{"formula": "rhombohedral NaCaCdInBr6", "sg": "#146", "xc": "MACE-MPA-0 (machine-learned potential)", "volume of the conventional unit cell (hexagonal axes) [Å³]": 1001, "number of formula units Z": 3}
{"formula": "Th3P4-type Th3As4", "xc": "HSE06", "volume of the conventional unit cell (Z = 4) [Å³]": 695.2, "volume per atom [Å³]": 24.83}
{"formula": "tetragonal SnGe2O6", "sg": "#136", "xc": "r²SCAN+U", "volume of the conventional unit cell (18 atoms) [Å³]": 183.4, "volume per atom [Å³]": 10.19}
{"formula": "cubic Ca-Zn-Sn compound CaZnSn", "sg": "#216", "xc": "WC", "volume of the conventional unit cell [Å³]": 286.4, "number of formula units Z": 4}